DFT results

According to r2SCAN, Hf3NbRu4 (Pmmm) has an EFG tensor eigenvalue Vzz for Nb of 0.69 ×10²¹ V/m², a (Vxx − Vyy)/Vzz at the Nb site of 0.02, a modulus of the niobium nuclear quadrupole coupling e²Qq/h of 5.32 MHz and a highest-frequency Nb NQR line of 0.886 MHz.
According to r2SCAN, Pd6GaSn2 (P-62m) has a closest Pd–Ga contact distance of 2.50 Å and a closest Pd–Sn contact distance of 2.66 Å.